Calculated properties

formula & symmetry & functional & result \\
\hline
Zn$_{2}$Sn$_{2}$SbP$_{3}$ & C2 & DFT (PBEsol) & unit cell volume 387.2 Å³; number of formula units Z 2 \\
Sr$_{2}$MnI$_{6}$ & P$\bar{3}$1m & r²SCAN+rVV10 & conventional cell volume (9 atoms) 375.6 Å³; volume per atom 41.73 Å³ \\
RbNaSc$_{2}$S$_{4}$ & P$\bar{6}$m2 & TM & conventional cell volume 175.2 Å³; number of formula units Z 1 \\
HfNI & R-3m & r²SCAN+rVV10 & volume of the unit cell (hexagonal axes) 370.1 Å³; number of formula units Z 6 \\
Ti$_{2}$NbNi & Cmmm & PET-OMat-S (machine-learned potential) & volume of the unit cell 124.6 Å³; number of formula units Z 2; volume per atom 15.58 Å³ \\
Ba$_{2}$Rh$_{4}$GaSn & P$\bar{3}$m1 & r²SCAN+rVV10 & unit cell volume (Z = 1) 192.5 Å³ \\
HgTi$_{6}$N$_{4}$ & Cmcm & r²SCAN+rVV10 & volume of the unit cell (Z = 4) 514.8 Å³ \\
AuSe$_{2}$ & Pa$\bar{3}$ & r2SCAN meta-GGA & cell volume V (Z = 4) 274.0 Å³; volume per atom 22.83 Å³ \\
Cu$_{2}$Si & Immm & DFT-LDA & volume of the conventional unit cell (6 atoms) 69.57 Å³ \\
Tm2Co3Os & P63/mmc & revTPSS & unit cell volume (Z = 2) 177.8 Å³ \\
Sr$_{6}$SnSiO$_{2}$ & P4/mmm & r2SCAN meta-GGA & conventional cell volume 264.8 Å³; number of formula units Z 1 \\
layered perovskite Sr$_{2}$RuO$_{4}$ & I4/mmm & revTPSS & cell volume (14 atoms) 191.0 Å³ \\
MgW$_{2}$O$_{6}$ & C2/m & r²SCAN+U & volume of the conventional unit cell (Z = 2) 220.5 Å³ \\
IrPd$_{2}$NiSi$_{2}$ & P3m1 & DFT (PBEsol) & unit-cell volume 82.64 Å³; number of atoms in the cell 6 \\
Ti$_{2}$CuIn & P4/mmm & r2SCAN meta-GGA & cell volume V (Z = 1) 67.00 Å³ \\
LiInO$_{2}$ & R$\bar{3}$m & HSE06 hybrid DFT & unit cell volume (hexagonal axes) 130.4 Å³; number of formula units Z 3 \\
SiPtO$_{4}$ & I4$_{1}$md & HSE06 hybrid DFT & unit cell volume (Z = 4) 222.2 Å³ \\
ZnSiP$_{2}$ & P$\bar{4}$m2 & r2SCAN meta-GGA & unit cell volume (4 atoms) 75.46 Å³; volume per atom 18.86 Å³ \\
C36 TaCo2 & P63/mmc & DFT (PBEsol) & unit cell volume (Z = 8) 293.0 Å³; volume per atom 12.21 Å³ \\
TlBr & F$\bar{4}$3m & DFT (PBEsol) & unit-cell volume 390.4 Å³; number of formula units Z 4; volume per atom 48.80 Å³ \\
HfAu$_{5}$ & Cmmm & SevenNet-l3i5 (machine-learned potential) & volume of the conventional unit cell (12 atoms) 221.1 Å³; volume per atom 18.43 Å³ \\
Ga$_{5}$P$_{4}$Sb & I$\bar{4}$m2 & r²SCAN0 & unit-cell volume 430.8 Å³; number of atoms in the cell 20; volume per atom 21.54 Å³ \\
L12 VPt$_{3}$ & - & r2SCAN meta-GGA & unit cell volume 59.28 Å³; number of formula units Z 1 \\
ZrTl & P4/mmm & r2SCAN meta-GGA & volume of the conventional unit cell (Z = 1) 45.04 Å³; volume per atom 22.52 Å³ \\